Calculated properties

Formula & Space group & Theory & Remark & Result \\
\hline
rhombohedral Hf4SrS8 & R-3m & r2SCAN meta-GGA & metallic, and in good metals electrons carry most of the heat & bulk modulus divided by modulus of rigidity 1.47; vl 3.95 km s⁻¹; shear sound velocity 2.36 km s⁻¹; mean sound velocity vm 2.61 km s⁻¹; characteristic Debye temperature Θ 266 K; minimal lattice thermal conductivity (k_min) 0.57 W m⁻¹ K⁻¹ \\
Fe4Co8GaSi3 & R-3m & r2SCAN meta-GGA & - & volume 11.1 A^3/atom \\